First-principles data

## Ba2MgZn [P4/mmm, No. 123]
DFT-r2SCAN results
maximum ρλ over the transport axes: 26.7 ×10⁻¹⁶ Ω m²

## MgCd4Se5 [I-4], Se vacancy, site 2c at 0 0.5 0.25, in the growth that favours it most
r²SCAN+rVV10 with HSE06 band edges results
remark: further charges may be stable
formation energy (charge +2, Fermi level at VBM): -0.60 eV
formation energy (charge +1, Fermi level at VBM): 0.90 eV
formation energy (charge 0, Fermi level at VBM): 1.57 eV

## Sb2S3 [P21/c, No. 14], temp. 300 K
r²SCAN+rVV10 results
κL ∥ a (within one 100 nm grain): 1.5 W m⁻¹ K⁻¹
intragrain lattice thermal conductivity along b for a grain size of 100 nm: 0.56 W m⁻¹ K⁻¹
grain-interior phonon thermal conductivity parallel to c at 100 nm grain size: 2.1 W m⁻¹ K⁻¹

## ScHf3Te8 [R-3m, No. 166]
r²SCAN+rVV10 results
layer thickness between outermost atomic planes: 3.54 angstrom
stacking period per layer in the parent crystal: 6.91 angstrom
shortest distance between atoms in adjacent layers: 4.10 angstrom

## WOs3 [P63/mmc, No. 194]
DFT-r2SCAN results
plasma frequency ωp: 6.16 eV
Fermi-surface rms average of vF: 5.17 ×10⁵ m/s
ρλ: 7.23 ×10⁻¹⁶ Ω m²
lowest Drude plasma frequency: 4.79 eV
maximum plasma energy ħω_p: 8.26 eV
ρλ along the most favorable axis: 4.11 ×10⁻¹⁶ Ω m²

## Au8Zn2Sn [C2/m, No. 12]
DFT-r2SCAN results
Au 5d partial density of states at the Fermi level per eV per Au atom: 0.061
Zn 3d partial density of states at the Fermi level per eV per Zn atom: 0.005
Sn 5s partial density of states at the Fermi level per eV per Sn atom: 0.11
Sn 5p partial density of states at the Fermi level per eV per Sn atom: 0.40

## ScCrS3 [R-3, No. 148]
DFT-r2SCAN results
elastic tensor component C15: 2.7 GPa

## LaCuTeS [P21/c, No. 14], La antisite on the Cu site
r²SCAN with HSE06 band edges results
remark: further charges may be stable
double donor level (2+/+) above Ev: 1.02 eV
double donor level (2+/+) below Ec: 0.05 eV
donor level (+/0) above Ev: 1.05 eV
donor level (+/0) below Ec: 0.01 eV